Calculated properties

amorphous Ti51Nb39Si10 oxide
functional: r2SCAN+rVV10
remark: a learned potential made the glass
density: 3.934 g/cm³
Young's modulus: 84.935 GPa
mean coordination of the cations: 5.324
mean bond length: 1.915 Å
formation energy: -3.055 eV/atom